First-principles data

1. Mg2Sn2S3Se in R-3m: PET-OMAD-S (machine-learned potential) volume 21.1 Å³ per atom
2. NiFeGaO4 in Imma, for T = 600 K: r2SCAN+U lattice thermal conductivity (a) 12 W/(m K), lattice thermal conductivity (b) 12 W/(m K), lattice thermal conductivity (c) 12 W/(m K)
3. SrGaAlTe4 in P4/nbm: r2SCAN+rVV10 field gradient Vzz (Te) -30.4 ×10²¹ V/m², field gradient's asymmetry (Te) 0.60
4. amorphous zirconium hafnium oxide (Hf/(Zr+Hf) = 0.13): r2SCAN+rVV10 (remark: a learned potential made the glass) density 6.07 g/cm³
5. Tl4SnS4 in P21/c, 119Sn Mössbauer spectrum: r2SCAN+rVV10 isomer shift against CaSnO3 or SnO2 (Sn) 1.32 mm/s, quadrupole splitting (Sn) -0.17 mm/s, field gradient Vzz (Sn) 1.85 ×10²¹ V/m², field gradient's asymmetry (Sn) 0.72
6. SrFeCmO4 in I4mm: r2SCAN+U nearest neighbours (Fe–O) 1.93 Å, nearest neighbours (Cm–O) 2.32 Å, nearest neighbours (Sr–O) 2.36 Å
7. LiZrNO in P-6m2: MACE-MPA-0 (machine-learned potential) lowest optical phonon at the zone centre (negative if imaginary) 206.5 cm⁻¹
8. Ti4MoPd in P4/mmm: DFT-r2SCAN mean Bader charge (Ti) 0.75 e, mean Bader charge (Mo) -1.39 e, mean Bader charge (Pd) -1.61 e
9. Ba6V4SeS15 in Cc: DFT-r2SCAN calculated band gap 1.75 eV
10. ScMgPd4Ga2 in R-3m: DFT-r2SCAN plasma frequency 5.29 eV, rms Fermi velocity 7.12 ×10⁵ m/s, resistivity times mean free path 13.0 ×10⁻¹⁶ Ω m², lowest plasma frequency 4.60 eV, highest plasma frequency 5.61 eV, resistivity times mean free path along best axis 11.7 ×10⁻¹⁶ Ω m²
11. Na4CaH6 in Cmcm: DFT-r2SCAN nearest neighbours (Na–H) 2.22 Å, nearest neighbours (Ca–H) 2.24 Å
12. AsTeSe4 in C2/m: r2SCAN+rVV10 (remark: metallic, and in good metals electrons carry most of the heat) bulk over shear modulus 2.57, longitudinal sound speed 3.12 km/s, transverse sound speed 1.58 km/s, mean sound speed 1.77 km/s, Debye temperature 180 K, minimum lattice thermal conductivity 0.41 W/(m K)